Computed values

We ran r2SCAN with HSE06 band edges on N at the O position in silver metaborate (AgBO2) [No. 9] (on the 4a site, fractional coordinates 0.08, 0.04, 0.29) (remark: further charges may be stable) and found that its transition level above valence band (0/-1) is 1.23 eV and its transition level below conduction band (0/-1) is 1.54 eV.
We ran r2SCAN with HSE06 band edges on Ba on the Zr site in Ba7Zr(BO3)6 [No. 148] (remark: further charges may be stable) and found that its zero phonon line (electron capture at charge -1) is 3.95 eV, its relaxation energy (electron capture at charge -1) is 1.02 eV, its mean phonon energy (electron capture at charge -1) is 74 meV, its classical barrier to nonradiative capture (electron capture at charge -1) is 2.09 eV, its emission peak if radiative (electron capture at charge -1) is 2.93 eV and its emission width at 300 K (electron capture at charge -1) is 0.69 eV.
When Ti4GaSnN2 [No. 187] is calculated with PBEsol, the formation energy is -1.28 eV/atom.
We ran MACE-MPA-0 (machine-learned potential) on BaMgLa2O5 [No. 71] and found that its shear modulus (Hill average) is 51.37 GPa, its Young's modulus (Hill average) is 133.5 GPa, its Poisson's ratio (Hill average) is 0.299, its longitudinal speed of sound in a polycrystal is 5.441 km/s, its transverse speed of sound in a polycrystal is 2.913 km/s and its elastic Debye temperature is 385.8 K.
We ran r2SCAN+rVV10 on C6H26As2Mn3N8S6 [No. 2] and found that its net magnetic moment is 0.10 μB/atom.
We ran r2SCAN+U on Li2CrF6 [No. 14] and found that its formation energy is -2.95 eV/atom.
When LiMnIn2Br5 [No. 36] is calculated with HSE06, the sizes of the largest moments within atomic spheres (Mn) is 4.57 μB.
When BeGaAsTe [Pmn21] is calculated with HSE06, the complexity factor of the electrons in HSE06 is 1.7, the electron mass in HSE06, in the lightest direction is 0.14 mₑ, the electron mass in HSE06, in the heaviest direction is 1.12 mₑ, the least vertical distance from the electrons' band to the next, near its edge, in HSE06 is 0.03 eV, the assured complexity factor of the electrons in HSE06 is 1.6 and the assured density-of-states mass of the electrons in HSE06 is 0.37 mₑ.
We ran r2SCAN on LaAg6In6 [No. 71] and found that its shear modulus is 37.6 GPa, its Young's modulus is 97.1 GPa, its Poisson ratio is 0.29, its density is 8.85 g/cm³, its hydrostatic bulk modulus is 77.5 GPa and its universal anisotropy index is 0.14.
We ran r2SCAN on the 193Ir Mössbauer spectrum of Y2IrCu2 [C2/c] and found that its isomer shift against Ir metal (Ir) is 1.79 mm/s.
We ran r2SCAN on W2Co21B6 [No. 225] and found that its mean linear thermal expansion (1000 K) is 9.1 ppm/K and its mean linear thermal expansion (1300 K) is 9.1 ppm/K.
When Nd(SH)2Cl [No. 11] is calculated with r2SCAN, the hole mass (along b) is 0.64 m_e, the hole mass (at 8° from the normal to the ab plane) is 1.4 m_e and the hole mass (at 8° from a) is 2.5 m_e.
When antiperovskite Ti3TlC is calculated with PBEsol, the bulk modulus is 160 GPa.
We ran r2SCAN on Al3Co2 [No. 164] (remark: without LO-TO splitting) and found that its highest zone-center phonon frequency is 394 cm-1.
We ran r2SCAN on V2CrGa [No. 131] and found that its largest spin moment within a sphere is 2.66 μB.
We ran r2SCAN + spin-orbit coupling on electron transport in Be2SnGeAs4 [No. 82] (remark: The undoped crystal's own electrons and holes change the coefficient by 10 μV/K or more up to 10¹⁸ per cm³ at 900 K, and the second set's often at heavier doping and lower temperature too. Those values hang on the gap, and on giving electrons and holes the same relaxation time. r2SCAN usually makes a gap too narrow. HSE06 gives these bands a gap of 1.19 eV) and found that its Seebeck coefficient at 300 K (doping 1e+18 per cm³) is -453 μV/K, its Seebeck coefficient at 300 K (doping 1e+19 per cm³) is -263 μV/K, its Seebeck coefficient at 300 K (doping 1e+20 per cm³) is -112 μV/K and its Seebeck coefficient at 300 K (doping 1e+21 per cm³) is -40 μV/K.
When Al at the Mg position in wurtzite-derived magnesium germanium nitride (defect formation energy minimized over growth conditions) is calculated with r2SCAN with HSE06 band edges (remark: further charges may be stable), the formation energy with Fermi level at valence band top (charge +1) is -1.59 eV and the formation energy with Fermi level at valence band top (charge 0) is 2.50 eV.
We ran r2SCAN + spin-orbit coupling on electron transport in AgZn2GaSe4 [No. 6] (remark: The undoped crystal's own electrons and holes change the coefficient by 10 μV/K or more up to 10¹⁸ per cm³ at 300 K, up to 10¹⁹ at 600 K and up to 10¹⁹ at 900 K, and the second set's often at heavier doping and lower temperature too. Those values hang on the gap, and on giving electrons and holes the same relaxation time. r2SCAN usually makes a gap too narrow. HSE06 gives these bands a gap of 0.53 eV) and found that its highest power factor over relaxation time (with a coefficient of at least 100 microvolt per K, 300 K) is 0.79 ×10¹⁰ W/(m K² s) and its highest power factor over relaxation time (with a coefficient of at least 100 microvolt per K, 900 K) is 5.9 ×10¹⁰ W/(m K² s).
When Zn2Ta2O7 [No. 15] is calculated with r2SCAN, the mean Bader charge (Zn) is 1.40 e, the mean Bader charge (Ta) is 2.94 e and the mean Bader charge (O) is -1.24 e.
When HgI2Cl8 [No. 15] is calculated with r2SCAN+rVV10, the electrons per atom (filled shells, Hg 5d) is 9.9, the band centre from the valence band top (filled shells, Hg 5d) is -5.56 eV, the electrons per atom (filled shells, I 5p) is 4.0, the electrons per atom (filled shells, Cl 3p) is 5.4 and the band centre from the valence band top (filled shells, Cl 3p) is -2.00 eV.
We ran r2SCAN on Zn2NF [I-42d] and found that its bulk over shear modulus is 5.22, its longitudinal sound speed is 4.77 km/s, its transverse sound speed is 1.87 km/s, its mean sound speed is 2.11 km/s, its Debye temperature is 267 K and its minimum lattice thermal conductivity is 0.85 W/(m K).
When K3NdSm2Se6 [No. 12] is calculated with r2SCAN+rVV10 (remark: 4f levels left out), the energy above hull is 1 meV/atom and the density is 4.79 g/cm³.
We ran r2SCAN shifted to the HSE06 gap on LaInTeO6 [P312] and found that its refractive index at 589 nm (across c) is 1.91 and its refractive index at 589 nm (along c) is 1.88.
When MnFeCo2 [P4/mmm] is calculated with r2SCAN, the largest atomic moment is 3.25 μB, the magnetisation is 2.33 T, the size of the spin polarisation at Fermi level is 20 % and the lead of parallel spins over the best other order is 254 meV per magnetic atom.
When SnNbSe4 [C2/m] is calculated with r2SCAN+rVV10, the formation energy is -0.64 eV/atom.
When holes in HfZr2Ni4Sb4 [I-42m] is calculated with r2SCAN + spin-orbit coupling (remark: The undoped crystal's own electrons and holes change the coefficient by 10 μV/K or more up to 10¹⁸ per cm³ at 600 K and up to 10¹⁹ at 900 K, and the second set's often at heavier doping and lower temperature too. Those values, of which some even have their sign reversed, hang on the gap, and on giving electrons and holes the same relaxation time. HSE06 gives these bands a gap of 0.82 eV), the Seebeck coefficient at 600 K (doping 1e+18 per cm³) is 663 μV/K, the Seebeck coefficient at 600 K (doping 1e+19 per cm³) is 530 μV/K, the Seebeck coefficient at 600 K (doping 1e+20 per cm³) is 335 μV/K and the Seebeck coefficient at 600 K (doping 1e+21 per cm³) is 156 μV/K.
We ran r2SCAN on YCo3Ga2 [No. 191] and found that its plasma frequency is 1.78 eV, its rms Fermi velocity is 1.83 ×10⁵ m/s, its resistivity times mean free path is 31.0 ×10⁻¹⁶ Ω m², its lowest plasma frequency is 1.65 eV, its highest plasma frequency is 2.01 eV and its resistivity times mean free path along best axis is 25.8 ×10⁻¹⁶ Ω m².
When amorphous Hf50W27La23 oxide is calculated with r2SCAN+rVV10 (remark: a learned potential made the glass), the harmonic heat capacity (100 K) is 0.134 J/(g K), the harmonic heat capacity (150 K) is 0.191 J/(g K), the harmonic heat capacity (200 K) is 0.234 J/(g K), the harmonic heat capacity (250 K) is 0.267 J/(g K), the harmonic heat capacity (300 K) is 0.291 J/(g K) and the harmonic heat capacity (400 K) is 0.323 J/(g K).
When Ba4PtSeBr2 [No. 10] is calculated with r2SCAN+rVV10, the magnetisation is 0.064 T and the spin polarisation at Fermi level is 45 %.
We ran r2SCAN on Nb2Ni2Al [No. 65] and found that its bulk modulus is 185 GPa.
As measured, TaB2 (P6/mmm) has a density of 12.4 g/cm³ (ceramic, bulk density). We ran r2SCAN on tantalum diboride (TaB2) [No. 59] and found that its density is 10.72 g/cm³, its mean distance to the nearest neighbour is 1.988 Å, its lattice constant a is 3.002 Å, its lattice constant b is 4.821 Å, its lattice constant c is 4.336 Å and its mean distance from the Ta site to its 8 nearest neighbours is 2.386 Å.
We ran r2SCAN on willemite (zinc silicate) and found that its rms displacement along one axis at 0 K (Zn) is 0.043 Å, its rms displacement along one axis at 0 K (Si) is 0.041 Å and its rms displacement along one axis at 0 K (O) is 0.058 Å.